Simulation summary

At the r2SCAN level, La2RuZn3 [R-3m] shows a R(450 nm) of 61 %, a R(550 nm) of 61 %, a R(633 nm) of 59 % and a R(650 nm) of 60 %.
According to r2SCAN, Ag4TeSe [C2/c] has a R(450 nm) of 40 %, a R(550 nm) of 38 %, a R(633 nm) of 37 % and a R(650 nm) of 37 %.
According to r2SCAN, AgPdSe$_{4}$ [P2/m, No. 10] has a R(450 nm) of 52 %, a R(550 nm) of 55 %, a R(633 nm) of 54 % and a R(650 nm) of 54 %.
At the r2SCAN+rVV10 level, La$_{4}$BiTe$_{3}$ [R$\bar{3}$m, No. 166] shows a R(450 nm) of 26 %, a R(550 nm) of 24 %, a R(633 nm) of 26 % and a R(650 nm) of 25 %.
According to r2SCAN, BaAuZn$_{11}$ [C2/m, No. 12] has a R(450 nm) of 74 %, a R(550 nm) of 73 %, a R(633 nm) of 73 % and a R(650 nm) of 73 %.
According to r2SCAN, Sr$_{3}$PdIn$_{3}$Ge$_{2}$ [P$\bar{6}$2m, No. 189] has a R(450 nm) of 46 %, a R(550 nm) of 57 %, a R(633 nm) of 60 % and a R(650 nm) of 59 %.
According to r2SCAN, ScNi$_{2}$Pd [P4/mmm, No. 123] has a R(450 nm) of 60 %, a R(550 nm) of 60 %, a R(633 nm) of 61 % and a R(650 nm) of 61 %.
At the r2SCAN level, CaNiIrGa$_{2}$ [I$\bar{4}$m2, No. 119] shows a R(450 nm) of 47 %, a R(550 nm) of 59 %, a R(633 nm) of 56 % and a R(650 nm) of 55 %.
At the r2SCAN level, PdPt$_{2}$Ag$_{6}$ [C2/m, No. 12] shows a R(450 nm) of 57 %, a R(550 nm) of 57 %, a R(633 nm) of 56 % and a R(650 nm) of 56 %.
According to r2SCAN, Ca4MgIn3 [R-3m] has a R(450 nm) of 62 %, a R(550 nm) of 58 %, a R(633 nm) of 53 % and a R(650 nm) of 55 %.
According to r2SCAN, Cu6Al5 [Cmmm] has a R(450 nm) of 69 %, a R(550 nm) of 69 %, a R(633 nm) of 63 % and a R(650 nm) of 61 %.
At the r2SCAN level, La$_{2}$CoGa [Cmcm, No. 63] shows a R(450 nm) of 55 %, a R(550 nm) of 56 %, a R(633 nm) of 57 % and a R(650 nm) of 58 %.
At the r2SCAN level, Ag5Al3 [Fmm2] shows a R(450 nm) of 72 %, a R(550 nm) of 75 %, a R(633 nm) of 77 % and a R(650 nm) of 77 %.
At the r2SCAN level, LiPaAsO [P4/nmm] shows a R(450 nm) of 37 %, a R(550 nm) of 33 %, a R(633 nm) of 28 % and a R(650 nm) of 27 %.
According to r2SCAN+rVV10, BaSb2 [P21/m] has a R(450 nm) of 44 %, a R(550 nm) of 41 %, a R(633 nm) of 41 % and a R(650 nm) of 40 %.
According to r2SCAN, Sc$_{2}$Rh$_{3}$Si$_{5}$ [C2/c, No. 15] has a R(450 nm) of 44 %, a R(550 nm) of 46 %, a R(633 nm) of 47 % and a R(650 nm) of 47 %.